DFT results

Crystal  Symmetry  System  Functional  Mean in-plane tensile surface stress [N/m]
ScCrC₂(10-12) slab  No. 194  top layer C, then Cr  r2SCAN  0.7